Computed values

At the r²SCAN+D4 level, GeSb₄S₄ (space group P3̄m1) shows a volume of the unit cell of 230.0 Å³ and a number of atoms in the cell of 9.

At the r2SCAN level, MS2-LiB shows a volume of the unit cell of 91.36 Å³ and a number of atoms in the cell of 8.

At the HISS level, YCd₂AsO₆ (space group R3) shows a volume of the unit cell (hexagonal axes) of 355.5 Å³, a number of formula units Z of 3 and a volume per atom of 11.85 Å³.

According to PBEsol, AlB2-type WB₂ has a volume of the unit cell (3 atoms) of 26.02 Å³.

According to EAM (force field), TiMoPt₂Al₄ (space group Pmm2) has a volume of the unit cell (8 atoms) of 128.6 Å³.

According to LAK, NiHg (space group Pm3̄m) has a volume of the unit cell (Z = 1) of 33.07 Å³.

According to r2SCAN, WCu₅ (space group R32) has a volume of the unit cell (hexagonal axes) of 222.4 Å³ and a number of formula units Z of 3.

At the r²SCAN+rVV10 level, Ni₂TlAs₂ (space group I4/mmm) shows a volume of the unit cell of 191.9 Å³ and a number of atoms in the cell of 10.

According to PBEsol, MnGe (space group P6/mmm) has a volume of the unit cell of 86.89 Å³ and a number of formula units Z of 3.

According to r2SCAN, Cs₂CuMnCl₆ (space group I4/mmm) has a volume of the unit cell of 516.6 Å³ and a number of atoms in the cell of 20.

At the HSE06 level, Sr₂NF (space group Fd3̄m) shows a volume of the unit cell of 1217 Å³ and a number of atoms in the cell of 64.

At the r2SCAN level, WMoPAs₃ (space group Cm) shows a volume of the unit cell (12 atoms) of 196.3 Å³ and a volume per atom of 16.36 Å³.

According to PBEsol, calcite-type GaBO₃ has a volume of the unit cell (hexagonal axes) of 258.6 Å³ and a number of atoms in the cell of 30.

At the r2SCAN level, arsenopyrite-type FeSbS shows a volume of the unit cell (Z = 4) of 197.4 Å³.

According to r2SCAN, AgIn₅ (space group I4/mcm) has a volume of the unit cell (24 atoms) of 597.4 Å³ and a volume per atom of 24.89 Å³.

According to BEEF-vdW, C₈H₆N₂O₂Se₄ (space group P1̄) has a volume of the unit cell (Z = 1) of 335.1 Å³.

At the r2SCAN level, Zr2Au3Al5 (space group Cmc21) shows a volume of the unit cell (Z = 4) of 704.4 Å³.

According to r2SCAN, Sr₂VO₄F (space group Pna2₁) has a volume of the unit cell of 498.6 Å³, a number of formula units Z of 4 and a volume per atom of 15.58 Å³.

According to r2SCAN, MgZn4SeTe4 (space group Imm2) has a volume of the unit cell of 566.1 Å³, a number of formula units Z of 2 and a volume per atom of 28.31 Å³.

According to r2SCAN, Sc3SiC (space group Pm-3m) has a volume of the unit cell of 86.30 Å³, a number of atoms in the cell of 5 and a volume per atom of 17.26 Å³.

According to PBEsol, Cd₃MnS₂Se₂ (space group C2/m) has a volume of the unit cell of 323.5 Å³ and a number of formula units Z of 2.

According to r2SCAN, Os₄O₅ (space group Cmcm) has a volume of the unit cell of 438.3 Å³ and a number of atoms in the cell of 36.

According to PBEsol, IrNiAs (space group P4/nmm) has a volume of the unit cell (Z = 2) of 78.85 Å³.

According to CHGNet 0.3.0 (machine-learned potential), TaTiN2 (space group P4/mmm) has a volume of the unit cell of 40.91 Å³ and a number of atoms in the cell of 4.

At the PBEsol level, BaRhGe3 (space group Fmm2) shows a volume of the unit cell (Z = 4) of 412.8 Å³.

According to r²SCAN+rVV10, NbSBr (space group R3m) has a volume of the unit cell (hexagonal axes) of 804.2 Å³ and a number of atoms in the cell of 36.

According to r²SCANh, MgZnTi2O6 (space group R3) has a volume of the unit cell (hexagonal axes) of 305.7 Å³, a number of atoms in the cell of 30 and a volume per atom of 10.19 Å³.

At the r2SCAN level, Y₃P₂Te (space group P3̄m1) shows a volume of the unit cell of 149.4 Å³, a number of atoms in the cell of 6 and a volume per atom of 24.90 Å³.

At the PBE level, fcc Al shows a volume of the unit cell of 65.91 Å³ and a number of atoms in the cell of 4.

At the r2SCAN level, Ti₆InC (space group R3̄) shows a volume of the unit cell (hexagonal axes) of 392.4 Å³ and a number of atoms in the cell of 24.

At the PBEsol level, GdYSb2 (space group R-3m) shows a volume of the unit cell (hexagonal axes, 12 atoms) of 348.3 Å³.

At the MACE-MPA-0 (machine-learned potential) level, berlinite (AlPO₄) (space group P3₁21) shows a volume of the unit cell (18 atoms) of 251.2 Å³.